Within r2SCAN meta-GGA, Sn3In4Ba (space group P4/mmm, tetragonal) is found to have a cell volume V (Z = 1) of 247.3 Å³ and a volume per atom of 30.91 Å³. Ag2CeCs2S4 (space group C2/m, monoclinic) was studied in r²SCAN+rVV10, where its unit-cell volume (18 atoms) equals 485.3 Å³. Within rigid-ion Morse (force field), SnSi2O6 (space group C222, orthorhombic) is found to have a unit cell volume (18 atoms) of 302.5 Å³ and a volume per atom of 16.81 Å³. NbAs2 (space group C2/m, monoclinic) was studied in DFT-LDA, where its unit cell volume (Z = 4) equals 209.5 Å³. Cs3SO4F (space group I4/mcm) was studied in vdW-DF-cx, where its cell volume (Z = 4) equals 721.3 Å³ and its volume per atom equals 20.04 Å³. WIn3Al3O12 (space group R3, rhombohedral) was studied in r2SCAN meta-GGA, where its conventional cell volume (hexagonal axes, 57 atoms) equals 625.4 Å³. Within DFT-LDA, ZrPb2GeN4 (space group Cm, monoclinic) is found to have a volume of the conventional unit cell of 250.2 Å³ and a number of formula units Z of 2. B34O9S28 (space group P3) was studied in r²SCAN+rVV10, where its volume of the unit cell (71 atoms) equals 940.0 Å³.